DFT results

Q: What does DFT-r2SCAN give for a film of Er3Si5 on Si (110), with interfacial Sb?
A: The γ_int is 0.52 J m-2.

Q: What does vdW-DF-C09 give for rhombohedral La-Rh compound La2Rh [R-3m] (remark: without LO-TO splitting)?
A: The ω_max(Γ) is 144 cm⁻¹.

In experiments on CdGeP2 (I-42d), the band gap is 1.72 eV (chalcopyrite, 298 K, direct).
Q: What does DFT-HSE06 give for chalcopyrite CdGeP2?
A: The calculated minimum direct band gap is 1.67 eV.

Q: What does HSE06+SOC give for holes in the valence band of tetragonal silver copper gallium selenide (AgCuGa2Se4) [I-4]?
A: The Seebeck coefficient S at T = 600 K and doping concentration 1e+18 cm⁻³ is 609 μV K⁻¹, the Seebeck coefficient S at T = 600 K and doping concentration 1e+19 cm⁻³ is 413 μV K⁻¹, the Seebeck coefficient S at T = 600 K and doping concentration 1e+20 cm⁻³ is 234 μV K⁻¹ and the Seebeck coefficient S at T = 600 K and doping concentration 1e+21 cm⁻³ is 107 μV K⁻¹.

Q: What does DFT-r2SCAN give for orthorhombic Cr-Mn compound Cr3Mn [Immm]?
A: The free-carrier plasma frequency is 3.24 eV, the √⟨v_F²⟩ is 2.93 ×10⁵ m/s, the resistivity–mean free path product (ρλ) is 15.4 ×10⁻¹⁶ Ω m², the lowest free-carrier plasma energy is 2.49 eV, the Drude plasma energy (maximum over directions) is 3.62 eV and the resistivity × MFP along the best axis is 12.5 ×10⁻¹⁶ Ω m².

Q: What does r²SCAN+U give for ZnNi4O5 [C2/m] (at 300 K)?
A: The frequency ω at which the normalized cumulative κL of 100 nm grains reaches 50% is 119 cm⁻¹ and the frequency ω at which the normalized cumulative κL of 100 nm grains reaches 90% is 281 cm⁻¹.

Q: What does r²SCAN+rVV10 give for orthorhombic C5H4O4 [Cmcm]?
A: The principal component of the electric field gradient at the hydrogen site is 2.78 ×10²¹ V/m², the EFG asymmetry parameter η at the H site is 0.06, the magnitude of CQ(H) is 0.192 MHz and the highest nuclear quadrupole resonance frequency of hydrogen is 0.147 MHz.

Task: estimate the DFT-r2SCAN result for hexagonal Mg-Al compound Mg5Al [P-62m].
Answer: ε2^inter(3 eV) 3.2 and ε2^inter(5 eV) 0.61

Q: What does DFT-r2SCAN give for VSn4 [I-42m]?
A: The near-Fermi-level density of states (DOS, window half-width ≈ 0.4 eV) is 0.395 states/eV per atom.

Q: What does r²SCAN+rVV10 shifted to the HSE06 gap give for triclinic Au2Sb3Xe2F19 [P-1]?
A: The refractive index n (λ → ∞) is 2.02, the ε∞ is 4.09, the Δn(λ → ∞) is 1.050, the Δn(589 nm) is 1.855 and the direct-transition absorption onset at α = 1 × 10⁴ cm⁻¹ is 1.45 eV.

Task: estimate the r²SCAN+rVV10 result for Nd2Br3 [C2/m].
Answer: Nd–Br nearest-neighbor distance 2.92 angstrom

Task: estimate the DFT-r2SCAN result for rhombohedral W-Pd-Cu compound WPd2Cu [R3m].
Answer: mean Bader basin volume V_Bader of W 14.4 Å3, mean Bader basin volume V_Bader of Pd 15.4 Å3 and mean Bader basin volume V_Bader of Cu 12.4 Å3